According to r2SCAN, BaIr4Ge6 (Fmm2) has a barium electric field gradient (V_zz) of 14.7 ×10²¹ V/m², a barium electric field gradient (EFG) asymmetry parameter of 0.04, a Ba NQCC (absolute value) of 84.0 MHz and a highest nuclear quadrupole resonance frequency of barium of 42.0 MHz.
According to r2SCAN+U, Cu2Fe3Nb(PO4)6 (P1) has a niobium electric field gradient (V_zz) of -6.45 ×10²¹ V/m², a niobium electric field gradient (EFG) asymmetry parameter of 0.42, a Nb NQCC (absolute value) of 49.9 MHz and a highest nuclear quadrupole resonance frequency of niobium of 8.19 MHz.
According to r2SCAN+rVV10, P2TeSe6 (R3) has a tellurium electric field gradient (V_zz) of 3.26 ×10²¹ V/m² and a tellurium electric field gradient (EFG) asymmetry parameter of 0.00.
At the r2SCAN+rVV10 level, Ba₆TeSe₃S₂ (C2/m) shows a tellurium electric field gradient (V_zz) of 1.79 ×10²¹ V/m², a tellurium electric field gradient (EFG) asymmetry parameter of 0.25, a sulfur electric field gradient (V_zz) of -0.28 ×10²¹ V/m², a sulfur electric field gradient (EFG) asymmetry parameter of 0.67, a S NQCC (absolute value) of 0.464 MHz and a highest nuclear quadrupole resonance frequency of sulfur of 0.249 MHz.
According to r2SCAN+rVV10, C₁₄H₂₈N₄O₁₈S₂V₂ (P1̄) has a vanadium electric field gradient (V_zz) of 1.62 ×10²¹ V/m², a vanadium electric field gradient (EFG) asymmetry parameter of 0.71, a V NQCC (absolute value) of 2.04 MHz, a highest nuclear quadrupole resonance frequency of vanadium of 0.413 MHz, a sulfur electric field gradient (V_zz) of 3.10 ×10²¹ V/m² and a sulfur electric field gradient (EFG) asymmetry parameter of 0.36.
According to r2SCAN, NiFeScP₂ (I4̄m2) has a scandium electric field gradient (V_zz) of -1.34 ×10²¹ V/m², a scandium electric field gradient (EFG) asymmetry parameter of 0.00, a Sc NQCC (absolute value) of 7.15 MHz, a highest nuclear quadrupole resonance frequency of scandium of 1.53 MHz, an iron electric field gradient (V_zz) of 0.66 ×10²¹ V/m² and an iron electric field gradient (EFG) asymmetry parameter of 0.00.
According to r2SCAN, GaFe₂Y (Pmma) has an yttrium electric field gradient (V_zz) of -3.77 ×10²¹ V/m², an yttrium electric field gradient (EFG) asymmetry parameter of 0.71, a gallium electric field gradient (V_zz) of 4.54 ×10²¹ V/m², a gallium electric field gradient (EFG) asymmetry parameter of 0.22, a Ga NQCC (absolute value) of 18.8 MHz and a highest nuclear quadrupole resonance frequency of gallium of 9.46 MHz.
At the r2SCAN+rVV10 level, CrRb₆P₄ (P6₃mc) shows a chromium electric field gradient (V_zz) of 0.28 ×10²¹ V/m², a chromium electric field gradient (EFG) asymmetry parameter of 0.00, a Cr NQCC (absolute value) of 1.03 MHz and a highest nuclear quadrupole resonance frequency of chromium of 0.515 MHz.
At the r2SCAN+rVV10 level, orthorhombic plumbous chloride shows a lead electric field gradient (V_zz) of 3.84 ×10²¹ V/m² and a lead electric field gradient (EFG) asymmetry parameter of 1.
According to r2SCAN+U, ZnNiGe2O6 (P21/c) has a zinc electric field gradient (V_zz) of -6.81 ×10²¹ V/m², a zinc electric field gradient (EFG) asymmetry parameter of 0.24, a Zn NQCC (absolute value) of 20.1 MHz, a highest nuclear quadrupole resonance frequency of zinc of 5.95 MHz, a nickel electric field gradient (V_zz) of -1.42 ×10²¹ V/m² and a nickel electric field gradient (EFG) asymmetry parameter of 0.34.
At the r2SCAN level, Be₂Ag₂KF₇ (R32) shows a potassium electric field gradient (V_zz) of -3.40 ×10²¹ V/m², a potassium electric field gradient (EFG) asymmetry parameter of 0.00, a K NQCC (absolute value) of 4.95 MHz, a highest nuclear quadrupole resonance frequency of potassium of 2.48 MHz, a silver electric field gradient (V_zz) of -5.62 ×10²¹ V/m² and a silver electric field gradient (EFG) asymmetry parameter of 0.00.
According to r2SCAN, InGaAl2S6 (C2/c) has an indium electric field gradient (V_zz) of -17.3 ×10²¹ V/m², an indium electric field gradient (EFG) asymmetry parameter of 0.42, an In NQCC (absolute value) of 323 MHz, a highest nuclear quadrupole resonance frequency of indium of 53.1 MHz, a gallium electric field gradient (V_zz) of 5.96 ×10²¹ V/m² and a gallium electric field gradient (EFG) asymmetry parameter of 0.43.